- RbNa2MnI6 (P1): r²SCAN+U+rVV10 plasma frequency 0.16 eV, rms Fermi velocity 1.14 ×10⁵ m/s, lowest plasma frequency 0.12 eV, highest plasma frequency 0.19 eV, spin polarisation of current 100 %
- tetragonal LaEuPo2 (P4/mmm), strained +2.25% in shear between [001] and [100]: r2SCAN meta-GGA magnetic moment 1.76 μB/atom
- cubic Rb3Bi: r²SCAN+rVV10 (remark: has imaginary modes; without LO-TO splitting) highest zone-center phonon 76 cm-1
- tetragonal LaRhSn5 (P4/mmm), In_Sn (11-fold site), site fraction 1/20: HSE06 hybrid DFT (remark: doubtful: it includes the strain energy of another functional's geometry) substitution energy -0.36 eV